With r2SCAN+rVV10, we obtain for BeNi3S4 in #115 a ρ of 4.28 g/cm3, an E_coh per atom of 4.46 eV/atom and a density of states at the Fermi level of 0.298 per eV per atom.